{"formula": "orthorhombic Cs2CeBr5", "sg": "Pnma", "xc": "r²SCAN+U", "VBM offset between the two spin channels [eV]": 1.02, "opposite-spin conduction band edge above the CBM [eV]": 0.89}
{"formula": "hexagonal Sr4Pd5Zn3", "sg": "P-6m2", "case": "B interstitial defect", "xc": "r2SCAN meta-GGA", "remark": "with one Pd atom pushed out of its site, with the framework broken", "B–host binding energy for a single guest atom [eV]": -0.05}
{"formula": "GdYO2Se", "sg": "P3m1", "xc": "r2SCAN meta-GGA", "maximum atomic magnetic moment μ_max [Bohr magnetons]": 6.86, "magnetisation μ0M [T]": 0.00, "energy of the lowest non-ferromagnetic order relative to the ferromagnetic state [meV per magnetic atom]": -3}
{"formula": "cubic ZrRu2Si", "sg": "Fm-3m", "case": "fixed TiRu2Si cell", "xc": "HSE06 hybrid DFT", "theoretical energy gap [eV]": 0.9}
{"formula": "cubic calcium titanate", "xc": "r2SCAN meta-GGA", "CBM effective mass [m₀]": 0.67}
{"formula": "HgCdTe2 (001) [zincblende (100)] contacted by WSi2 (001)", "xc": "r²SCAN+rVV10 with HSE06 band edges", "remark": "this method failed a lab check: a barrier's change between two metals on one substrate", "φBn [eV]": -0.37, "φBp [eV]": 0.80}
{"formula": "orthorhombic ordered In0.5Ga0.5F2", "sg": "Cmcm", "xc": "r2SCAN meta-GGA", "electron occupation of the 5s subshell per indium atom": 1.8, "occupied In 5s band center relative to the valence band maximum [eV]": -1.42, "electron occupation of the 5p subshell per indium atom": 0.4, "occupied In 5p band center relative to the valence band maximum [eV]": -4.07, "electron occupation of the 4s subshell per gallium atom": 0.4, "occupied Ga 4s band center relative to the valence band maximum [eV]": -8.20}
{"formula": "A15 V3Pd", "case": "[001]–[110] shear strain: +2.25%", "xc": "HSE06 hybrid DFT", "theoretical energy gap [eV]": 0.0, "experiment": "unstrained V3Pd (A15, Pm-3n): band gap = 0 eV (a metal, no gap)"}
{"formula": "rhombohedral Ba6SnNb4O18", "sg": "R-3m", "case": "(10-17) face, top layer BaO, then O, BaO, BaO and Ba, from the bulk band edges", "xc": "r2SCAN meta-GGA", "E_vac − E_CBM [eV]": 0.8}
{"formula": "Mg2BiN", "sg": "P63/mmc", "xc": "r2SCAN meta-GGA", "volume per atom [Å³/atom]": 18}
{"formula": "tetragonal SrMgZn", "sg": "P4/nmm", "case": "(1 0 1) face, 7.9 Å slab", "xc": "N12", "theoretical energy gap [eV]": 0.0}
{"formula": "CsRbInSb2", "sg": "Pnma", "xc": "HSE06 hybrid DFT", "theoretical smallest valence-to-conduction band separation at the same k-point [eV]": 1.42}
{"formula": "orthorhombic NaLiFeCl4", "sg": "Imma", "xc": "HSE06 hybrid DFT", "maximum absolute local magnetic moment on Fe (atomic-sphere integration) [Bohr magnetons]": 3.54}
{"formula": "triclinic Ag(C2H6N2S)(CN)", "sg": "P-1", "xc": "r²SCAN+rVV10 shifted to the HSE06 gap", "refractive index n at 41° from [100] (λ = 589 nm)": 1.72, "refractive index n at 51° from [100] (λ = 589 nm)": 1.88, "refractive index n for 589 nm light polarised at 16° to the c axis": 2.04}
{"formula": "monoclinic Sm2CoGe2", "sg": "C2/m", "xc": "r2SCAN meta-GGA", "D(EF) [per eV per atom]": 0.54}
{"formula": "olivine-type Mg2SiSe4", "case": "Si on the Mg site, Wyck. 4a, frac. coords. 0 0 0", "xc": "r²SCAN with HSE06 band edges", "(+2/+1) level relative to the valence band maximum [eV]": 0.95, "(+2/+1) level's depth below the conduction band minimum [eV]": 2.12, "(+1/0) level relative to the valence band maximum [eV]": 1.30, "(+1/0) level's depth below the conduction band minimum [eV]": 1.76}
{"formula": "cubic Cu6SnO8", "sg": "Fm-3m", "case": "neutral native Sn interstitial, relative to the pure elements, supercell of 30 atoms", "xc": "r²SCAN+SOC", "remark": "doubtful: it includes the strain energy of another functional's geometry", "energy of formation [eV]": 1.2}
{"formula": "orthorhombic ordered LaSe0.5S0.5Te2", "sg": "Amm2", "xc": "rVV10", "electronic density of states near the Fermi level (within about 0.2 eV) [states/eV per atom]": 0.176}
{"formula": "rhombohedral La2Ga2Te", "sg": "R-3m", "xc": "r²SCAN+rVV10", "stiffness matrix element C11 [GPa]": 130, "stiffness matrix element C12 [GPa]": 25.4, "stiffness matrix element C13 [GPa]": 42.2, "stiffness matrix element C33 [GPa]": 101, "stiffness matrix element C44 [GPa]": 55.0, "stiffness matrix element C14 [GPa]": -22.4}
{"formula": "monoclinic Mg2HgSe3", "sg": "Cc", "case": "Se on the Hg site, defect formation energy minimized over growth conditions", "xc": "r²SCAN+rVV10 with HSE06 band edges", "remark": "further charges may be stable", "formation energy with the Fermi level at midgap [eV]": 1.64}
{"formula": "monoclinic ordered Ba3AsSe0.5S0.5", "sg": "P21/c", "xc": "r²SCAN+rVV10", "hole eff. mass (b direction) [m₀]": 1.1, "m* of holes at 10° from the a-axis [m₀]": 1.4, "m* of holes at 10° from the normal to (001) [m₀]": 2.4}
{"formula": "orthorhombic Rb2U2S5", "sg": "Cmce", "xc": "r²SCAN+rVV10", "U-site μ_spin magnitude (incl. SOC) [Bohr magnetons]": 1.73}
{"formula": "cubic MgRuNiAl", "sg": "F-43m", "case": "(1 1 0) face, 12.6 Å slab", "xc": "r²SCAN+rVV10", "remark": "doubtful", "electronic density of states near the Fermi level (within about 0.2 eV) [states/eV per atom]": 0.591}
{"formula": "monoclinic In3AsS3", "sg": "Cm", "case": "mobile electrons", "xc": "r²SCAN + SOC", "remark": "The undoped crystal's own electrons and holes change the coefficient by 10 μV/K or more up to 10¹⁸ per cm³ at 900 K, and the second set's often at heavier doping and lower temperature too. Those values hang on the gap, and on giving electrons and holes the same relaxation time. r2SCAN usually makes a gap too narrow. HSE06 gives these bands a gap of 1.25 eV", "S (300 K, doping 1e+18 cm⁻³) [μV K⁻¹]": -253, "S (300 K, doping 1e+19 cm⁻³) [μV K⁻¹]": -95, "S (300 K, doping 1e+20 cm⁻³) [μV K⁻¹]": -27}
{"formula": "Fm-3m Ag(100) on F-43m HfPdSn(110), fit 2", "xc": "r²SCAN+rVV10 with HSE06 band edges", "remark": "this method failed a lab check: a barrier's change between two metals on one substrate", "φBn [eV]": 0.238, "φBp [eV]": 0.343}
{"formula": "tetragonal zinc indium selenide", "sg": "P-42m", "xc": "r²SCAN and r²SCAN+rVV10", "remark": "signs depend on the cell's orientation", "lattice contribution to the linear electro-optic coefficient r41 [pm/V]": -1.03, "lattice contribution to the linear electro-optic coefficient r63 [pm/V]": 0.24}
{"formula": "HZO glass (Hf:Zr = 87:13)", "xc": "r2SCAN meta-GGA", "remark": "a learned potential made the glass", "low-frequency dielectric constant": 19.977}
{"formula": "orthorhombic potassium tetrafluorocuprate(II)", "sg": "Cmce", "xc": "r2SCAN meta-GGA", "RMS atomic displacement (K, a axis, 298 K) [Å]": 0.109, "√⟨u_b²⟩ of K at 298 K [Å]": 0.143, "root mean square atomic displacement (K, ∥ c, 298 K) [Å]": 0.143, "RMS atomic displacement (Cu, a axis, 298 K) [Å]": 0.097, "√⟨u_b²⟩ of Cu at 298 K [Å]": 0.094, "root mean square atomic displacement (Cu, ∥ c, 298 K) [Å]": 0.094}
{"formula": "amorphous Ge2Sc2O7/4H-SiC gate stack", "xc": "r2SCAN meta-GGA", "remark": "a learned potential made the glass", "volumetric mass density of the gate dielectric [g/cm³]": 3.798, "insulator ε∞": 3.318}
{"formula": "cubic TiMnRuSb", "sg": "F-43m", "xc": "r2SCAN meta-GGA", "k²_max (thickness-shear mode) [%]": 0.1, "maximum e31,f [C/m²]": 0.24, "highest figure of merit for piezoelectric energy harvesting [GPa]": 0.11}
{"formula": "orthorhombic CsZnBr3", "sg": "Pnma", "xc": "r²SCAN+rVV10", "density ρ [g/cm³]": 4.37, "ΔE vs. competing phases [meV/atom]": -7, "cohesive energy (E_coh) [eV per atom]": 2.85}
{"formula": "cubic MnCu4Sn", "sg": "F-43m", "case": "(1 1 0) face, top layer a half-occupied layer of Cu, then MnCu2Sn", "xc": "r2SCAN meta-GGA", "work function φ [eV]": 4.3}